First-principles data

Within r2SCAN+U, Fe3B7O13F (space group R3c) is found to have an EFG tensor eigenvalue V_zz for Fe of 20.5 ×10²¹ V/m², an EFG asymmetry parameter η at the Fe site of 0.25, an EFG tensor eigenvalue V_zz for F of -6.12 ×10²¹ V/m² and an EFG asymmetry parameter η at the F site of 0.02.
Within r2SCAN+rVV10, Tl5Hg2Te5 (space group C2/m) is found to have a calculated density of 8.45 g/cc, a decomposition energy ΔE_d (compound minus competing phases) of 39 meV/atom, an energy of cohesion of 2.39 eV/atom and a DOS at the Fermi level of 0.23 per eV per atom.
Within r2SCAN + spin-orbit coupling, positive charge carriers (holes) in Bi3O4F (space group P2/c) is found to have a Seebeck coefficient (1e+18 cm⁻³ doping, 300 K) of 615 μV K⁻¹, a Seebeck coefficient (1e+19 cm⁻³ doping, 300 K) of 418 μV K⁻¹, a Seebeck coefficient (1e+20 cm⁻³ doping, 300 K) of 224 μV K⁻¹ and a Seebeck coefficient (1e+21 cm⁻³ doping, 300 K) of 59 μV K⁻¹.
Within r2SCAN+rVV10 shifted to the HSE06 gap, NaC3H2O3N3·H2O (space group P-1) is found to have a refractive index n (λ → ∞) of 1.66, an optical permittivity ε_opt of 2.75, an optical constant n at 589 nm of 1.68, a Δn (long-wavelength limit) of 0.367, an optical anisotropy Δn (589 nm) of 0.396 and a reciprocal dispersive power of 39.